DFT results

monoclinic bismuth manganite (C2/c)
functional: r2SCAN+U
cV(298 K): 0.328 J g⁻¹ K⁻¹

In4CdAs4S (R3m), In-site vacancy (V(In)), 3a site at x = 0, y = 0, z = 0.4, growth conditions giving the lowest defect formation energy
functional: r2SCAN+rVV10 with HSE06 band edges
remark: further charges may be stable
defect formation energy E^f for a mid-gap Fermi level: 2.45 eV

Hf2CaSrO6 (Pmc21)
functional: r2SCAN meta-GGA
electron Fröhlich parameter αe: 2.66
binding energy of the electron polaron: 198 meV
polaron mass for electrons: 1.4 mₑ
αh: 4.92
hole polaron binding energy: 380 meV
mean polar LO phonon energy: 71 meV

PtPdLa2 (Amm2)
functional: r2SCAN meta-GGA
5d-projected electron count per Pt site in the occupied bands: 8.9
mean energy of the filled platinum 5d states measured from the Fermi level: -3.43 eV

In4AgCa (Cmcm)
functional: r2SCAN meta-GGA
stiffness coefficient c44: 19.3 GPa
stiffness coefficient c55: 30.5 GPa
stiffness coefficient c66: 12.6 GPa

InZnBa (Pnma)
functional: r2SCAN+rVV10
V/N: 28 Å^3/atom

Cu2Ni7 (P-62m), neutral Ni-site vacancy (V(Ni)) (13-fold site), periodic cell with 27 atoms
functional: r2SCAN meta-GGA
electronic density of states near the Fermi level (within about 0.4 eV): 1.077 states/eV per atom
spin polarization around the Fermi energy: -70.14 %
total spin moment per cell: 12.98 μ_B
maximum local spin moment: 0.794 μ_B

Ga4Al3As7 (P1), neutral As interstitial, 42-atom cell, from the pure elements
functional: PET-OMat-S (machine-learned potential)
E_form: 3.1 eV

BaNi4O8 (R-3m)
functional: r2SCAN+U
D_calc: 4.68 g/cc
E_hull (compound itself excluded from the hull): 48 meV atom⁻¹

CoGdTeO6 (P-31c)
functional: r2SCAN+SOC
μ₀M_spin: 0.75 T

Nb3CrZn2C (Fd-3m)
functional: DFT (PBEsol)
largest local moment: 2.01 μ_B
magnetization: 0.20 T
modulus of the electron spin polarization P(EF): 8 %
min(E_non-FM) − EFM: 50 meV per magnetic atom

RbK(BH4)2 (R-3m)
functional: r2SCAN shifted to the HSE06 gap
n(0): 1.51
optical permittivity ε_opt: 2.28
RI at 589 nm: 1.53
optical anisotropy Δn in the long-wavelength limit: 0.003
birefringence Δn at 589 nm: 0.003
V-number: 51